Calculated properties

Compound; Space group; Case; Method; Remark; Result
Au3ScO6; P-1; Mg on Sc's site; r2SCAN with HSE06 band edges; further charges may be stable; "unpaired electron number in the q = 0 state 1; unpaired electron number in the q = -1 state 0.00"
Y2TiS5; #62; -; r2SCAN; -; "bulk modulus divided by modulus of rigidity 1.90; longitudinal speed of sound 6.12 km s⁻¹; transverse elastic wave velocity vt 3.40 km s⁻¹; average speed of sound 3.79 km s⁻¹; Debye temperature TD 421 K; minimum lattice thermal conductivity 1.0 W/m-K"
TlGeIrO6; P-31c; -; r2SCAN; -; energy separation to the next valence band of the same spin 0.30 eV
amorphous Hf59Zr35Ba6 oxide; -; -; r2SCAN+rVV10; a learned potential made the glass; "mass density 7.754 g/cm3; modulus of elasticity 130.604 GPa; mean number of nearest neighbours around a cation 6.549; bond length (mean) 2.169 Å; ΔEf -3.688 eV/atom"
BSeF; #6; -; r2SCAN+rVV10; -; "B 2p PDOS per atom integrated over occupied states 1.5; occupied B 2p band center relative to the valence band maximum -4.58 eV; Se 4p PDOS per atom integrated over occupied states 4.0; occupied Se 4p band center relative to the valence band maximum -2.79 eV; F 2p PDOS per atom integrated over occupied states 5.4; occupied F 2p band center relative to the valence band maximum -5.77 eV"
AgNbBr6; #148; -; r2SCAN+rVV10; -; "Vzz(Br) 20.0 ×10²¹ V/m²; electric field gradient asymmetry η at the bromine nucleus 0.33; magnitude of the Br quadrupole coupling constant 149 MHz; highest Br NQR frequency 75.9 MHz"
Ti2Mn3Si; #194; -; r2SCAN; -; "reflectance at a wavelength of 450 nm 54 %; reflectance at a wavelength of 550 nm 55 %; reflectance at a wavelength of 633 nm 58 %; reflectance at a wavelength of 650 nm 59 %"
MgPtAu2; #123; -; r2SCAN; -; "Im ε_inter at ħω = 0.5 eV 34; Im ε_inter at ħω = 0.75 eV 42; Im ε_inter at ħω = 1 eV 29; Im ε_inter at ħω = 1.25 eV 32; Im ε_inter at ħω = 1.5 eV 31; Im ε_inter at ħω = 2 eV 26"
LaPt2Ga; P63/mmc; -; r2SCAN; -; "hyperbolic bandwidth 0.00 eV; average interband dielectric loss factor ε″ over the 800–2500 nm band 38"
GaAlP2; P-4m2; -; r2SCAN; signs depend on the cell's orientation; "piezoelectric strain constant d15 1.0 pC/N; piezoelectric strain constant d31 0.4 pC/N"
CaPt12B6; #166; -; r2SCAN; -; formation enthalpy -0.3 eV/atom
CuGePSe; R3m; -; r2SCAN; "metallic, and in good metals electrons carry most of the heat; the lattice part leaves out scattering by electrons, so may be too high"; "lowest q = 0 optical phonon frequency ν_opt (minus sign if imaginary) 64.25 1/cm; direction-averaged lattice contribution to the thermal conductivity at 300 K 15.00 W/m-K; basal-plane (⊥ c) lattice thermal conductivity at T = 300 K 16.05 W/m-K; direction-averaged lattice contribution to the thermal conductivity at 300 K with every element isotopically pure 15.58 W/m-K"